Computed values

When Cu substituting for Ru in Nb4VRu (P4/mmm) (1 in 4) is calculated with AM05, the density of states within about 0.4 eV of the Fermi level is 1.049 states/eV per atom.